Computed values

formula, symmetry, theory, remark, result
TlCa6La6Ga17O6S36, P1, DFT-HSE06, -, total magnetic moment 0.00 μB/formula unit
KFeCl4, P21/c, DFT-HSE06, other calculations of this phase find no net moment, total magnetic moment per formula unit 5.00 μB
lithium aluminum selenide (LiAlSe2), Pna2_1, DFT-r2SCAN, -, magnetic moment per formula unit 0.00 μB
CrVO4-type ferric vanadate, -, r2SCAN+U, -, total spin moment 0.00 μB per formula unit
MgMnPd6, I4mm, DFT-HSE06, -, total spin moment 5.61 μB per formula unit
(As4S5)(S8)3, P1, r2SCAN+D4, -, magnetic moment 0.00 μB per formula unit
Ba2SbTe, C2/m, DFT-r2SCAN, -, total magnetization per formula unit 0.00 Bohr magnetons
sodium tellurate (Na2TeO4), P2/c, DFT-r2SCAN, -, net magnetic moment 0.00 μB/formula unit
Sr3AlO4F, I4/mcm, DFT-r2SCAN, -, net magnetic moment 0.00 μB/formula unit
CoNi, P4/mmm, DFT-PBEsol, -, magnetic moment per formula unit 2.26 μB
K2NaCrF6, Fm-3m, DFT-PBEsol, -, magnetic moment 3.0 μB per formula unit
InFeIr2, Fm-3m, DFT-HSE06, another spin order may be lower, magnetic moment 4.96 μB per formula unit